First-principles data

Sn impurity in Al28Ga18In2N48 / HSE (32% exact exchange) / energy above the strain-free binary end members: 33 meV per cation
O in Al44Ga4N48 / HSE (32% exact exchange) / energy above the strain-free binary end members: 3 meV per cation